We ran r2SCAN meta-GGA on tetragonal Mn6In2N in P4/mmm (remark: another spin order may be lower) and found that its magnetic moment per formula unit is 21.42 μB. We ran r2SCAN meta-GGA on D022-TiGa3 and found that its total spin moment is 0.00 μB/formula unit. When trigonal BaMgO2 in P3121 is calculated with r²SCAN0, the magnetic moment per formula unit is 0.00 μB. When triclinic TlMg11Se4S8 in P1 is calculated with r²SCANh, the total spin moment is 0.00 μB/formula unit. When tetragonal U2Pd2In in P4/mbm is calculated with r2SCAN meta-GGA, the total magnetic moment is 0.00 μB per formula unit. We ran r²SCAN+rVV10 on Ba4As in Cm and found that its net moment per formula unit is 0.87 μB. We ran r2SCAN meta-GGA on orthorhombic Ag14Sb12O37 in Imm2 (remark: the magnetic order is undecided) and found that its net magnetic moment is 0.68 μB per formula unit. When orthorhombic CoMgF4 in Cmmm is calculated with DFT (PBE) (remark: another spin order may be lower), the net magnetic moment is 3.0 μB/formula unit. We ran DFT-LDA on cubic NbMn4In in F-43m (remark: other calculations of this phase find no net moment) and found that its magnetic moment per formula unit is 2.17 μB. We ran r2SCAN meta-GGA on tetragonal ScMnPt6 in P4/mmm (remark: the magnetic order is undecided) and found that its total spin moment is 4.6 μB/formula unit. We ran r²SCAN+rVV10 on TeBrO3F5 in P21/c and found that its total spin moment is 0.00 μB/formula unit. We ran DFT (PBEsol) on FeRu4CoAl6 in Amm2 (remark: not the ground state) and found that its total spin moment is 2.15 μB per formula unit.